Computed values

Within r2SCAN, a (100)-oriented slab of SrPd2Si2 (ca. 8 Å thick, outermost palladium exchanged for copper) is found to have an electron work function of 3.81 eV.
Within r2SCAN, tetragonal HfZrAu2Ge4 in P4mm is found to have an imaginary part of the dielectric constant due to interband transitions at 3 eV of 17 and an imaginary part of the dielectric constant due to interband transitions at 5 eV of 9.6.
monoclinic Mg2HfZrN4 in P2/m was studied in r2SCAN, where its one-dimensional r.m.s. amplitude of vibration of magnesium atoms at 0 K equals 0.052 Å, its one-dimensional r.m.s. amplitude of vibration of hafnium atoms at 0 K equals 0.027 Å, its one-dimensional r.m.s. amplitude of vibration of zirconium atoms at 0 K equals 0.032 Å and its one-dimensional r.m.s. amplitude of vibration of nitrogen atoms at 0 K equals 0.051 Å.
Within r2SCAN, the (001) surface plane of orthorhombic Sr2RuO5 in Pnma (outermost layer Sr, subsurface O) is found to have a shift of the outer Sr atoms toward the vacuum, relative to the slab midplane of -0.22 Å.
triclinic Cd2Co3O8 in P-1 was studied in r2SCAN+U, where its energy above hull (E_hull) equals 36 meV per atom and its theoretical density equals 6.25 g/cm3.
Within r2SCAN, the Mössbauer signal from 119Sn nuclei in tetragonal La2Pt4Sn3Ge in P-4m2 is found to have a ⟨δ⟩ relative to CaSnO3 or SnO2 of 1.58 mm/s.
Nb6WPt in I4/mmm was studied in HSE06, where its volume per atom equals 17.2 Å³/atom.
Within r2SCAN, Zr5Fe2Au in I4/mcm is found to have a maximum spin moment within an atomic sphere of 2.08 μB and an energy by which the best altermagnetic configuration is favored over the best non-altermagnetic one of -9.9 meV per magnetic atom.
Within r2SCAN+rVV10, K3SbSe4 in R3c is found to have a B0 of 17 GPa.
Within PET-OMat-S (machine-learned potential), Ni2CuIn in I4/mmm is found to have an E_form of -0.08 eV/atom.
monoclinic Hg4I in C2/m was studied in r2SCAN+rVV10, where its theoretical electronic band gap Eg with SOC included equals 0.00 eV.
Within r2SCAN+rVV10, the (01-13) surface plane of trigonal InGe2SbTe5 in P3m1 is found to have a surface formation energy of 0.37 J/m^2.
monolayer SnSe2 on Cr(100) was studied in r2SCAN+rVV10 (remark: the sheet didn't stay whole), where its Wad (unrelaxed) equals 6.709 J/m^2, its out-of-plane spacing between the 2D layer and the electrode equals 1.574 Å, its contact work function equals 4.213 eV and its vacuum level with the sheet relative to that without it equals 1.113 eV.
tetragonal Ba2ZnAl4Si3 in P-4m2 was studied in r2SCAN, where its imaginary part of the dielectric constant due to interband transitions at 3 eV equals 18 and its imaginary part of the dielectric constant due to interband transitions at 5 eV equals 6.0.
Within r2SCAN, Ba4ScIr3O12 in R-3m is found to have a N_5d(EF) of Ba in states/(eV·Ba atom) of 0.067, a N_3d(EF) of Sc in states/(eV·Sc atom) of 0.046, a N_5d(EF) of Ir in states/(eV·Ir atom) of 1.28 and a N_2p(EF) of O in states/(eV·O atom) of 0.28.
Within r2SCAN, tetragonal HfZrCo2 in P4/mmm is found to have an average Bader volume of Hf of 14.2 Å^3, an average Bader volume of Zr of 14.3 Å^3 and an average Bader volume of Co of 18.2 Å^3.
Within r2SCAN, orthorhombic MoNi2Si2 in Pbca is found to have a theoretical density of 7.53 g/cm3, an E_hull (compound itself excluded from the hull) of 36 meV per atom, an atomization energy per atom of 5.33 eV/atom and a total density of states (TDOS) at EF of 0.33 per eV per atom.
O_i in triclinic Y4Hf3O12 in P-1 was studied in HSE06, where its transition level ε(2+/+) measured from the VBM equals 0.69 eV, its transition level ε(2+/+) measured down from the CBM equals 5.43 eV, its transition level ε(+/0) measured from the VBM equals 0.76 eV, its transition level ε(+/0) measured down from the CBM equals 5.36 eV, its transition level ε(0/2-) measured from the VBM equals 1.79 eV and its transition level ε(0/2-) measured down from the CBM equals 4.33 eV.
Within r2SCAN shifted to the HSE06 gap, monoclinic Sr6CuRu2O12 in C2/m is found to have a refractive index n (λ → ∞) of 2.27, an electronic part of the relative permittivity (εel) of 5.13, a refractive index at a wavelength of 589 nm of 2.42, a long-wavelength refractive-index anisotropy of 0.148, a birefringence (λ = 589 nm) of 0.233 and a lowest photon energy with direct absorption coefficient α_dir ≥ 1 μm⁻¹ of 2.59 eV.
cubic Ra2ZrTiO6 in Fm-3m was studied in r2SCAN+D3(BJ), where its E_form equals -3.46 eV/atom.
monoclinic Pd2AuAg2In2 in C2/m was studied in r2SCAN, where its length of lattice vector a equals 9.281 Å, its b equals 4.158 Å and its c-axis length equals 6.479 Å.
Within HSE06+SOC, n-type carriers in hexagonal Ca2NI in P6_3/mmc is found to have a peak thermoelectric power factor per relaxation time at 300 K of 14 ×10¹⁰ W/(m K² s), a peak thermoelectric power factor per relaxation time at 600 K of 35 ×10¹⁰ W/(m K² s) and a peak thermoelectric power factor per relaxation time at 900 K of 57 ×10¹⁰ W/(m K² s).
Within r2SCAN+SOC, triclinic La3Y5O12 in P1 is found to have a VB spin splitting of 0.00 meV and a spin splitting ΔCB of 0.00 meV.
orthorhombic BaErAgSe3 in Cmcm was studied in r2SCAN+rVV10, where its B0 equals 52 GPa.
Within r2SCAN+rVV10, triclinic YSbS4 in P-1 is found to have a volume per atom of 26.0 Å³/atom.
monoclinic Cs2TlInTe2 in Pm was studied in LDA, where its volume per atom equals 41.6 Å³/atom.
monoclinic BaVO2(AsO4) in P2_1/c was studied in r2SCAN, where its specific heat at constant volume at 298 K equals 0.459 J g⁻¹ K⁻¹.
tetragonal Hf3VC2N2 in P4mm was studied in MACE-MPA-0 (machine-learned potential), where its G_Hill equals 148.7 GPa, its E_VRH equals 374.0 GPa, its single-crystal elastic constant C11 equals 466.4 GPa, its single-crystal elastic constant C12 equals 157.9 GPa, its single-crystal elastic constant C13 equals 145.6 GPa and its single-crystal elastic constant C33 equals 484.5 GPa.
Within r2SCAN, the (La_Hf + Sc_Hf) complex in monoclinic HfO2 in P2_1/c is found to have a metastable transition level ε(-/2-) measured from the VBM of 0.65 eV.
Within PBEsol, Pd7Au in Fm-3m is found to have a near-Fermi-level density of states (DOS, window half-width ≈ 0.2 eV) of 1.722 states/eV per atom.
orthorhombic K5AsS4Br2 in Amm2 was studied in DD-RSH-CAM with spin-orbit coupling, where its theoretical bandgap difference (lowest direct − fundamental, DD-RSH-CAM) equals 0.00 eV.
Within r2SCAN, the (311) surface plane of C15 GdRh2 (outermost layer Rh, subsurface Gd) is found to have an electron work function of 3.85 eV.